Computed values

LaYCu$_{2}$O$_{4}$ (space group P$\bar{3}$m1) by DFT-HSE06 → unit cell volume (Z = 1) 133.9 Å³
wurtzite InAs (space group P63mc) by DFT (LDA) → unit cell volume 111.5 Å³, number of formula units Z 2
BaCa$_{2}$P$_{2}$ (space group P$\bar{3}$m1) by PET-MAD-S 1.6+D3(BJ) (machine-learned potential) → unit cell volume 151.4 Å³, number of atoms in the cell 5
Pb$_{2}$TiHfO$_{6}$ (space group P4/mmm) by DFT-PBEsol → unit cell volume (10 atoms) 131.1 Å³